First-principles data

Calculations on Cd1 Cs2 O12 U3 (R-3m) with DFT (r2SCAN) yield an energy above hull of 111 meV/atom, a cohesive energy of 5.57 eV/atom, a states at Fermi level of 0.47 per eV per atom, an unenhanced Sommerfeld coefficient of 19.8 mJ/(mol K²), a density of 6.21 g/cm³ and a formation energy with spin-orbit coupling of -2.704 eV/atom.